Computed values

Crystal  Space group  Method  Remark  Result
orthorhombic LuIrSi  #62  r2SCAN  -  unit-cell volume (12 atoms) 204.0 Å³; volume per atom 17.00 Å³
tetragonal FrAmSe4  #125  r²SCAN+rVV10  -  unit cell volume (12 atoms) 366.6 Å³
Heusler Ru2MnGa  #225  PBEsol  not the ground state  unit cell volume (Z = 4) 206.8 Å³; volume per atom 12.93 Å³
rhombohedral Hf2GaN  #160  SCAN  -  unit cell volume (hexagonal axes) 181.3 Å³; number of formula units Z 3; volume per atom 15.11 Å³
orthorhombic La7Ni2S2  #44  r2SCAN  -  volume of the conventional unit cell (Z = 2) 603.2 Å³; volume per atom 27.42 Å³
hexagonal CoGa2Al6  #189  PET-OMat-S (machine-learned potential)  -  volume of the conventional unit cell (Z = 1) 144.2 Å³
Li2MnO2  P-3m1  rigid-ion Morse (force field)  -  cell volume 46.64 Å³; number of formula units Z 1
trigonal CSi3  #156  PET-OMAD-S (machine-learned potential)  -  cell volume 57.99 Å³; number of atoms in the cell 4
rhombohedral Y4InAl2N7  #160  r2SCAN  -  unit cell volume (hexagonal axes) 525.9 Å³; number of formula units Z 3; volume per atom 12.52 Å³
skutterudite Sn3Ir2Se3  -  r²SCAN+rVV10  -  volume of the unit cell (hexagonal axes, Z = 12) 2176 Å³; volume per atom 22.67 Å³
trigonal SrCaAg2Bi2  #164  r²SCAN+rVV10  -  cell volume 167.5 Å³; number of formula units Z 1; volume per atom 27.92 Å³
CaMgCoF6  P-31c  PBE+U  -  conventional cell volume 238.0 Å³; number of atoms in the cell 18; volume per atom 13.22 Å³
tetragonal Pd8Ag  #139  r2SCAN  -  unit-cell volume (Z = 2) 273.2 Å³
MnZnSe2  P-6m2  PBE  -  volume of the unit cell 96.49 Å³; number of atoms in the cell 4
orthorhombic Ag3Pd3Sn2  #25  SevenNet-0 (machine-learned potential)  -  cell volume V (Z = 1) 141.6 Å³
triclinic Na2Ni3O7  #2  PBEsol  -  cell volume V 260.6 Å³; number of formula units Z 2; volume per atom 10.86 Å³
MgPt6Pd  Fm-3m  r2SCAN  -  unit-cell volume 484.8 Å³; number of formula units Z 4
rhombohedral ScHf2NbCo8  #160  r2SCAN  -  cell volume V (hexagonal axes) 483.1 Å³; number of atoms in the cell 36
rhombohedral Sr2AsI  #166  r²SCAN+rVV10  -  conventional cell volume (hexagonal axes) 424.9 Å³; number of formula units Z 3
hexagonal LaZnGe  #194  OFR2  -  unit-cell volume (Z = 2) 134.7 Å³
hexagonal Ti3W3C5N  #186  r2SCAN  -  unit cell volume (Z = 2) 242.2 Å³; volume per atom 10.09 Å³
monoclinic Mg2SnGeO6  #12  PBEsol  -  unit-cell volume 201.1 Å³; number of formula units Z 2
trigonal LiCrSnCl6  #163  r²SCAN+U  -  volume of the unit cell (18 atoms) 424.1 Å³; volume per atom 23.56 Å³
monoclinic NbB4  #12  PET-OMat-S (machine-learned potential)  -  unit cell volume 92.22 Å³; number of atoms in the cell 10
Eu2Sr3Sn2As6  Pbam  PBE+U  -  volume of the unit cell (Z = 2) 765.4 Å³
tetragonal Zr2InAl  #123  LDA  -  unit cell volume 77.75 Å³; number of formula units Z 1
hexagonal BiCl5  #194  HSE06+D3  -  unit cell volume 407.3 Å³; number of formula units Z 2
tetragonal Ta6IrPd  #139  HSE12s  -  cell volume V 272.8 Å³; number of formula units Z 2
K2AgVS4  Fddd  r²SCAN+rVV10  -  unit cell volume 1620 Å³; number of atoms in the cell 64
Heusler LiPd2Ga  Fm-3m  r2SCAN  -  unit cell volume (Z = 4) 216.2 Å³
orthorhombic Mn2Co3Si  #65  r2SCAN  -  unit-cell volume (Z = 4) 267.4 Å³; volume per atom 11.14 Å³
wurtzite CdSe  -  MACE-MPA-0 (machine-learned potential)  -  unit cell volume 121.2 Å³; number of formula units Z 2; volume per atom 30.30 Å³